First-principles data

| Crystal | Space group | Functional | Result | experimental value |
|---|---|---|---|---|
| ScRh₂In(112̄0) surface | P6₃/mmc | r2SCAN | surface formation energy 1.45 J/m² | - |
| CaCuRuGe₂ | I4̄m2 | r2SCAN+rVV10 | D(E) averaged from about 0.2 eV below to about 0.2 eV above EF 0.546 states/eV per atom | - |
| BaSi₂O₅ | Pnma | revPBE | formation enthalpy -2.78 eV atom⁻¹ | formation enthalpy = -609 kcal/mol (298 K) |
| ordered Mg₀.₅Zn₀.₅Br₂ | C2/m | r2SCAN+rVV10 | Mg-site Vzz 0.134 ×10²¹ V/m²; Mg quadrupolar asymmetry parameter ηQ 0.30; size of the Mg NMR quadrupolar coupling CQ 0.647 MHz; maximum magnesium nuclear quadrupole resonance (NQR) frequency 0.191 MHz; Zn-site Vzz 0.25 ×10²¹ V/m²; Zn quadrupolar asymmetry parameter ηQ 0.08 | - |
| CsTl₂NpI₈ | P1̄ | r2SCAN+U | magnetic moment 0.25 μ_B/atom | - |
| K₂Ga₂Sb₂O₇ | P3̄m1 | r2SCAN | me* in the ab plane 0.70 m_0; electron effective mass me* along the c direction 1.2 m_0 | - |
| Ta₄Nb₃ | R3̄m | HSE06 | minimum optical phonon frequency ω_min at the Γ point (imaginary modes negative) 62.11 1/cm | - |
| K₃La₂YO₆ | C2/m | r2SCAN | average partial charge on potassium by Bader partitioning 0.81 e; average partial charge on lanthanum by Bader partitioning 2.04 e; average partial charge on yttrium by Bader partitioning 2.17 e; average partial charge on oxygen by Bader partitioning -1.44 e | - |
| Zr₅Fe₂ | C2/c | r2SCAN | C44 28.8 GPa; C55 36.7 GPa; C66 27.2 GPa; C15 8.5 GPa; C25 -2.0 GPa; C35 0.3 GPa | - |
| Ba₂Sr₂Au | P4/mmm | r2SCAN | λ_dip (reflectance) 480 nm; reflectance at the dip minimum 48 % | - |
| TiCr₂Ir₃ | P4/mmm | r2SCAN | volumetric mass density 14.73 g/cc; formation energy ΔEcp relative to the most competing phases 67 meV/atom; energy of cohesion 5.96 eV atom⁻¹; DOS at EF 0.56 per eV per atom | - |
| In₂SnTe₄ | P4̄2m | r2SCAN+rVV10 | average partial charge on indium by Bader partitioning 0.82 e; average partial charge on tin by Bader partitioning 0.66 e; average partial charge on tellurium by Bader partitioning -0.57 e | - |